Crystal & Space group & Method & Result \\
\hline
orthorhombic SrCuN & Pnma & r2SCAN shifted to the HSE06 gap & refractive index along the a axis at 589 nm 2.84; refractive index n along [010] at λ = 589 nm 3.29; refractive index at 589 nm for light polarized along c 3.72 \\
monoclinic K$_2$Dy$_2$NpSe$_6$ & C2/m & r2SCAN+rVV10 shifted to the HSE06 gap & refractive index at 589 nm normal to the ab plane 2.21; refractive index along the a axis at 589 nm 2.49; refractive index n along [010] at λ = 589 nm 2.49 \\